Simulation summary

At the r²SCAN shifted to the HSE06 gap level, RbNa2PdO2 [Pnnm] shows a calculated excess of the optical onset over the energy gap of 0.06 eV, a direct absorption edge (α = 10 μm⁻¹) of 3.73 eV, a linear absorption coefficient (direct transitions, 589 nm) of 0.018 per μm and an ideal PCE at 0.5 μm absorber thickness (direct transitions only) of 16.6 %.
According to r²SCAN shifted to the HSE06 gap, Fr4NpF10 [I4/m] has a calculated excess of the optical onset over the energy gap of 0.00 eV, a direct absorption edge (α = 10 μm⁻¹) of 1.77 eV, a linear absorption coefficient (direct transitions, 589 nm) of 0.039 per μm and an ideal PCE at 0.5 μm absorber thickness (direct transitions only) of 13.7 %.
According to r²SCAN+rVV10 shifted to the HSE06 gap, RbNaCe2S4 [Imma, #74] has a calculated excess of the optical onset over the energy gap of 0.15 eV, a direct absorption edge (α = 10 μm⁻¹) of 5.12 eV, a linear absorption coefficient (direct transitions, 589 nm) of 0.00 per μm and an ideal PCE at 0.5 μm absorber thickness (direct transitions only) of 9.0 %.
At the r²SCAN+U shifted to the HSE06 gap level, Ba2BiCoO5 [Cmc21, #36] shows a calculated excess of the optical onset over the energy gap of 0.00 eV, a direct absorption edge (α = 10 μm⁻¹) of 2.65 eV, a linear absorption coefficient (direct transitions, 589 nm) of 0.00 per μm and an ideal PCE at 0.5 μm absorber thickness (direct transitions only) of 9.7 %.
According to r²SCAN+rVV10 shifted to the HSE06 gap, AgHg2InS4 [I-42m, #121] has a calculated excess of the optical onset over the energy gap of 0.05 eV, a direct absorption edge (α = 10 μm⁻¹) of 2.26 eV, a linear absorption coefficient (direct transitions, 589 nm) of 9.1 per μm and an ideal PCE at 0.5 μm absorber thickness (direct transitions only) of 27.8 %.
At the r²SCAN+U shifted to the HSE06 gap level, hexagonal delafossite silver iron oxide shows a calculated excess of the optical onset over the energy gap of 0.27 eV, a direct absorption edge (α = 10 μm⁻¹) of 2.91 eV, a linear absorption coefficient (direct transitions, 589 nm) of 0.00 per μm and an ideal PCE at 0.5 μm absorber thickness (direct transitions only) of 6.6 %.
At the r²SCAN+rVV10 shifted to the HSE06 gap level, Tl3Re2OBr10 [I4/mmm, #139] shows a calculated excess of the optical onset over the energy gap of 0.46 eV, a direct absorption edge (α = 10 μm⁻¹) of 1.51 eV, a linear absorption coefficient (direct transitions, 589 nm) of 0.99 per μm and an ideal PCE at 0.5 μm absorber thickness (direct transitions only) of 17.2 %.
At the r²SCAN+U shifted to the HSE06 gap level, Ba5Cr3O12F [P63, #173] shows a calculated excess of the optical onset over the energy gap of 0.03 eV, a direct absorption edge (α = 10 μm⁻¹) of 2.54 eV, a linear absorption coefficient (direct transitions, 589 nm) of 0.00 per μm and an ideal PCE at 0.5 μm absorber thickness (direct transitions only) of 7.7 %.
At the r²SCAN+rVV10 shifted to the HSE06 gap level, trimagnesium diantimonide [R-3c, #167] shows a calculated excess of the optical onset over the energy gap of 1.60 eV, a direct absorption edge (α = 10 μm⁻¹) of 2.35 eV, a linear absorption coefficient (direct transitions, 589 nm) of 3.0 per μm and an ideal PCE at 0.5 μm absorber thickness (direct transitions only) of 2.7 %.
According to r²SCAN+U shifted to the HSE06 gap, CrV5(PO4)6 [P1, #1] has a calculated excess of the optical onset over the energy gap of 0.00 eV, a direct absorption edge (α = 10 μm⁻¹) of 1.93 eV and an ideal PCE at 0.5 μm absorber thickness (direct transitions only) of 10.5 %.
At the r²SCAN+rVV10 shifted to the HSE06 gap level, Sr2CdBiSb [Cmc21, #36] shows a calculated excess of the optical onset over the energy gap of 0.14 eV, a direct absorption edge (α = 10 μm⁻¹) of 1.89 eV, a linear absorption coefficient (direct transitions, 589 nm) of 15 per μm and an ideal PCE at 0.5 μm absorber thickness (direct transitions only) of 20.7 %.
At the r²SCAN shifted to the HSE06 gap level, Ag2GeF7 [C2/c] shows a calculated excess of the optical onset over the energy gap of 0.01 eV and a direct absorption edge (α = 10 μm⁻¹) of 1.45 eV.